Computed values

formula & symmetry & functional & λ at the reflectance dip [nm] & reflectance at the dip [%] \\
\hline
YbPd3B & Pm-3m & DFT (r2SCAN) & 720 & 36 \\